Computed values

When hexagonal Ti$_2$CS (#194) ((0001) biaxial strain, ε = +1%) is calculated with r²SCAN, the DOS within ~0.2 eV of E$_F$ is 0.271 states/eV per atom, the ΔE vs. the undeformed cell is 3.098 meV per atom and the mean in-plane normal stress in the tension-positive convention is 3.853 GPa.
When cubic ZrC (zirconium monocarbide) (#225) (using the TiC cell parameters) is calculated with AM05, the DOS within ~0.2 eV of E$_F$ is 0.125 states/eV per atom.
When cubic InRu$_2$W (#225) (using the WRu$_2$Al cell parameters) is calculated with PBE, the DOS within ~0.2 eV of E$_F$ is 1.096 states/eV per atom and the ⟨v$_F$⟩ is 2.324 10⁵ m/s.
When tetragonal YB$_2$ (yttrium diboride) (#139) (using the YC$_2$ cell parameters) is calculated with r²SCAN+rVV10, the DOS within ~0.2 eV of E$_F$ is 0.434 states/eV per atom and the ⟨v$_F$⟩ is 6.369 10⁵ m/s.
When infinite-layer CuCaO$_2$ is calculated with PBEsol, the DOS within ~0.2 eV of E$_F$ is 0.174 states/eV per atom and the ⟨v$_F$⟩ is 6.742 10⁵ m/s.
When Hf2TiC2N (P-3m1) is calculated with r²SCAN, the DOS within ~0.2 eV of E$_F$ is 0.166 states/eV per atom.
When hexagonal HgCaGeSb$_2$ (#187) ((0001) biaxial strain, ε = -1.6%) is calculated with PBEsol, the DOS within ~0.2 eV of E$_F$ is 0.507 states/eV per atom.
When tetragonal ordered Hf$_{0.75}$Ti$_{0.25}$N (#123) is calculated with LDA, the DOS within ~0.2 eV of E$_F$ is 0.336 states/eV per atom.
We ran r²SCAN on Ir (iridium) (at 8 GPa) and found that its DOS within ~0.2 eV of E$_F$ is 0.864 states/eV per atom and its ⟨v$_F$⟩ is 8.302 10⁵ m/s.
We ran LAK on YAg (Pm-3m) and found that its DOS within ~0.2 eV of E$_F$ is 0.645 states/eV per atom and its ⟨v$_F$⟩ is 5.773 10⁵ m/s.
When LuPdGe (P63mc) is calculated with WC, the DOS within ~0.2 eV of E$_F$ is 0.532 states/eV per atom.
We ran WC on ThCr2Si2-type Zn$_2$BaP$_2$ and found that its DOS within ~0.2 eV of E$_F$ is 0.050 states/eV per atom.